First-principles data

With r2SCAN meta-GGA, we obtain for the (011) surface of Tc3NiP4 in Pm (slab: large) an energy of nitrogen adsorption with the regularized-restored SCAN (r²SCAN) functional of 0.01 eV, an energy of oxygen adsorption with the regularized-restored SCAN (r²SCAN) functional of 0.07 eV and an E_ads(N) − E_ads(O) (r2SCAN) of -0.065 eV.